V2PdN [Pmmn]
functional: r2SCAN + SOC
μ_orb of Pd (spins ∥ c): -0.003 μ_B
orbital moment μ_L of Pd for spins parallel to the a axis: -0.001 μ_B

YCuMnTe3 [Cmcm, orthorhombic]
functional: r2SCAN + SOC
orbital moment μ_L of Cu for b-axis magnetisation: 0.003 μ_B
μ_orb of Cu (spins ∥ c): 0.004 μ_B